Q: What does r2SCAN meta-GGA give for amorphous Ta0.8Zr0.2O2.4 on InAs (remark: a learned potential made the glass; this method failed its lab check)?
A: The density ρ of the insulating film is 6.543 g cm⁻³ and the electronic contribution to the insulator's dielectric constant is 3.998.

Q: What does r2SCAN meta-GGA give for the amorphous B0.7Y0.3O1.5/GaN interface (remark: a learned potential made the glass)?
A: The density ρ of the insulating film is 3.01 g cm⁻³ and the electronic contribution to the insulator's dielectric constant is 2.67.

Task: estimate the r2SCAN meta-GGA result for the amorphous Mg0.7Al0.3O1.15/GaSb interface (remark: a learned potential made the glass; this method failed its lab check).
Answer: density ρ of the insulating film 2.891 g cm⁻³ and electronic contribution to the insulator's dielectric constant 2.761

Q: What does r2SCAN meta-GGA give for the amorphous Ta0.7Ti0.3O2.35/monolayer MoS2 interface (remark: a learned potential made the glass; this method failed its lab check)?
A: The density ρ of the insulating film is 5.950 g cm⁻³ and the electronic contribution to the insulator's dielectric constant is 4.179.

Task: estimate the r2SCAN meta-GGA result for the amorphous Zr0.6Al0.4O1.8/monolayer WS2 interface (remark: a learned potential made the glass; this method failed its lab check).
Answer: density ρ of the insulating film 4.509 g cm⁻³ and electronic contribution to the insulator's dielectric constant 3.832

Q: What does r2SCAN meta-GGA give for the amorphous Si0.6P0.4O2.2/GaN interface (remark: a learned potential made the glass)?
A: The density ρ of the insulating film is 2.073 g cm⁻³ and the electronic contribution to the insulator's dielectric constant is 2.036.

Q: What does r2SCAN meta-GGA give for the amorphous Si0.8P0.2O2.1/4H-SiC interface (remark: a learned potential made the glass)?
A: The density ρ of the insulating film is 2.18 g cm⁻³ and the electronic contribution to the insulator's dielectric constant is 2.10.